Formula & Symmetry & System & Functional & Remark & Result & lab value \\
\hline
Li$_2$SrMnCl$_6$ & #146 & - & r²SCAN+U & - & E$_f$ -2.12 eV per atom & - \\
zirconium titanate (ZrTiO$_4$) & #13 & - & r2SCAN & - & Frohlich constant for electrons 3.21; electron-polaron binding energy E$_b$ 275 meV; dimensionless Fröhlich hole–phonon coupling constant 2.82; binding energy of the hole polaron 240 meV & - \\
Dy$_3$Mg$_{13}$ & #221 & - & PBEsol & - & crystal density 3.54 g/cm3; Fermi-level density of states 0.52 per eV per atom & - \\
Ca$_{11}$ZnSb$_9$ & #45 & - & r²SCAN+rVV10 & - & calculated E$_g$ 0.00 eV & - \\
antifluorite potassium selenide & - & - & HSE06 & - & E$_f$ -1.20 eV per atom & formation enthalpy = -1.36 eV/atom (298 K) \\
MnTi$_2$Te$_6$ & #164 & - & r²SCAN+rVV10 & - & nearest-neighbour bond length d(Mn–Te) 2.69 angstrom; nearest-neighbour bond length d(Ti–Te) 2.77 angstrom & - \\
Ti$_3$Ta$_2$Mo & #2 & - & r2SCAN & - & V$_{zz}$ at the Mo nucleus 2.44 ×10²¹ V/m²; EFG asymmetry parameter η at the Mo site 0.16; unsigned quadrupole coupling constant (QCC) of Mo 1.30 MHz; highest Mo NQR frequency 0.387 MHz & - \\
WSb$_2$O$_6$ & #2 & conduction electrons & HSE06 with spin–orbit coupling & - & thermopower at 600 K for a doping level of 1e+18 cm⁻³ -585 μV K⁻¹; thermopower at 600 K for a doping level of 1e+19 cm⁻³ -387 μV K⁻¹; thermopower at 600 K for a doping level of 1e+20 cm⁻³ -189 μV K⁻¹; thermopower at 600 K for a doping level of 1e+21 cm⁻³ -31 μV K⁻¹ & - \\
La$_2$CuAl$_7$ & #99 & - & r2SCAN & - & average net Bader charge per La atom 1.34 e; average net Bader charge per Cu atom -2.09 e; average net Bader charge per Al atom -0.08 e & - \\
NbFeAs & Pnma & - & r2SCAN & - & average on-site force constant of Nb 150 N/m; average on-site force constant of Fe 126 N/m; average on-site force constant of As 210 N/m & - \\
SrAlGeH & #156 & - & r2SCAN & - & electron effective mass 0.31 m0 & - \\
Nb$_2$NiTe$_6$ & #12 & - & r²SCAN+rVV10 & - & Te 5p orbital occupancy per atom 4.2; DOS-weighted average of E − E$_F$ over occupied Te 5p states -3.04 eV & - \\
La$_2$Rh$_3$AlSi$_4$ & #115 & - & r2SCAN & - & unsigned quadrupole coupling constant (QCC) of Al 4.74 MHz; highest Al NQR frequency 1.42 MHz & - \\
ZrCoZn$_2$ & #59 & - & r2SCAN & - & atomic volume 15.2 Å³/atom & - \\
Ti$_6$PtSb$_2$ & #189 & - & r2SCAN & - & orbital-resolved DOS at E$_F$ for Ti 3d (eV⁻¹ per Ti atom) 1.03; orbital-resolved DOS at E$_F$ for Pt 5d (eV⁻¹ per Pt atom) 0.17; orbital-resolved DOS at E$_F$ for Sb 5s (eV⁻¹ per Sb atom) 0.004; orbital-resolved DOS at E$_F$ for Sb 5p (eV⁻¹ per Sb atom) 0.044 & - \\
Zr$_4$V$_2$CN$_5$ & #156 & - & SCAN & - & electronic density of states near the Fermi level (within about 0.4 eV) 0.430 states/eV per atom & - \\
film of HfSiS(001) on beryllium selenide (110) & - & - & r²SCAN+rVV10 & this method failed a lab check: work of separation & interface separation energy 0.539 J m-2 & - \\
orthorhombic silver indium sulfide & - & - & r2SCAN & - & Frohlich constant for electrons 0.373; electron-polaron binding energy E$_b$ 13 meV; electron effective mass including polaronic renormalisation 0.15 m0; dimensionless Fröhlich hole–phonon coupling constant 0.948; binding energy of the hole polaron 33 meV; effective LO phonon energy ħω_LO 34 meV & - \\
ZrAgGa & F-43m & - & PBEsol & - & G$_{VRH}$ 41.31 GPa; isotropic Young's modulus in the Voigt–Reuss–Hill (VRH) scheme 110.4 GPa; elastic constant C$_{11}$ 150.9 GPa; elastic constant C$_{12}$ 93.75 GPa; elastic constant C$_{44}$ 52.90 GPa; Poisson's ratio ν$_H$ in the Hill approximation 0.337 & - \\
LiAgSe & #70 & - & r²SCAN with spin–orbit coupling & - & valence-band spin splitting 0.00 meV; spin-splitting parameter α of the valence band 0.00 eV Å; spin-orbit-induced spin splitting in the conduction band 0.00 meV; k-linear conduction-band spin-splitting coefficient 0.00 eV Å & - \\
DyAl$_2$Ge$_2$ & #164 & (10$\bar{1}$2) surface & r2SCAN & - & workfunction 4.19 eV & - \\
MgCdZn$_2$Te$_4$ & #121 & conduction electrons & r²SCAN with spin–orbit coupling & - & thermopower at 300 K for a doping level of 1e+18 cm⁻³ -242 μV K⁻¹; thermopower at 300 K for a doping level of 1e+19 cm⁻³ -87 μV K⁻¹; thermopower at 300 K for a doping level of 1e+20 cm⁻³ -47 μV K⁻¹ & - \\
HfMoAl & #62 & - & r2SCAN & - & optical dielectric constant (real part, 633 nm) 3.9; optical dielectric constant (imaginary part, 633 nm) 24 & - \\
film of pentatungsten trisilicide (110) on gallium phosphate (10$\bar{1}$2) & - & - & r²SCAN+rVV10 & this method failed a lab check: work of separation & interface separation energy 2.21 J m-2 & - \\
Nb$_3$As$_2$ & #83 & - & r2SCAN & - & Drude plasma frequency 2.69 eV; rms electron group velocity at E$_F$ 3.00 ×10⁵ m/s; electrical resistivity times electron MFP 22.5 ×10⁻¹⁶ Ω m²; lowest plasma frequency ω$_p$ 2.33 eV; plasma frequency along the direction where it is highest 2.86 eV; ρλ product along the best axis 21.2 ×10⁻¹⁶ Ω m² & - \\
BeSiN2 & P-4m2 & - & r2SCAN & - & direction-averaged CLTE at 300 K (full QHA with r2SCAN) 3.1 ppm/K; percentage of the positive CTE contribution offset by negative-Grüneisen modes at 300 K (r2SCAN) 0.00 % & - \\
LiSr$_2$PtO$_6$ & #14 & - & r2SCAN & - & DOS at the Fermi level (SOC included) 0.10 per eV per atom & - \\
AgHg$_2$AlTe$_4$ & #121 & (001) surface & r2SCAN & - & surface energy 0.13 J m-2 & - \\
Ac2SeO6 & Fm-3m & - & r2SCAN & - & nearest-neighbour bond length d(Se–O) 1.80 angstrom; nearest-neighbour bond length d(Ac–O) 2.78 angstrom & - \\
Bi2O2S & I4/mmm & - & r²SCAN with spin–orbit coupling & - & E$_g$ (r2SCAN+SOC) 0.94 eV & - \\
ZrCoSi & #62 & - & r2SCAN & - & phonon cut-off frequency ν$_{max}$ 421 1/cm; phonon band centre 234 1/cm; θ$_D$ (from mean phonon frequency) 449 K; maximum phonon gap 69 1/cm; zero-point energy 43.5 meV/atom; heat capacity per unit mass at constant volume and 298 K 0.373 J/g·K & - \\
KLaTe$_2$ & #166 & antisite potassium on the lanthanum sublattice, defect formation energy minimized over growth conditions & r²SCAN+rVV10 with HSE06 band edges & further charges may be stable & E$_{form}$ (E$_F$ at midgap) 0.47 eV & - \\